{"formula": "Al2MnTe4", "sg": "#82", "case": "at T = 300 K", "xc": "r2SCAN+rVV10", "median mean free path Λ of thermal energy carriers [nm]": 81, "median group velocity vg of the heat carriers [km/s]": 1.7, "κ-weighted median phonon relaxation time [ps]": 39}
{"formula": "F2Mn3O4Si", "sg": "#62", "case": "at T = 600 K", "xc": "r2SCAN+U", "median mean free path Λ of thermal energy carriers [nm]": 10, "median group velocity vg of the heat carriers [km/s]": 2.9, "κ-weighted median phonon relaxation time [ps]": 2.8}
{"formula": "MgSb2O4", "sg": "P42/mbc", "case": "at 600 K", "xc": "r²SCAN", "median mean free path Λ of thermal energy carriers [nm]": 7.5, "median group velocity vg of the heat carriers [km/s]": 2.2, "κ-weighted median phonon relaxation time [ps]": 4.1}
{"formula": "SrBiO(AsO4)", "sg": "P-1", "case": "at 600 K", "xc": "r²SCAN", "median mean free path Λ of thermal energy carriers [nm]": 13, "median group velocity vg of the heat carriers [km/s]": 2.2, "κ-weighted median phonon relaxation time [ps]": 5.3}